{"formula": "NbAl2", "sg": "Fm-3m", "xc": "GGA-PBE", "volume of the conventional unit cell [Å³]": 243.8, "number of atoms in the cell": 12, "volume per atom [Å³]": 20.31}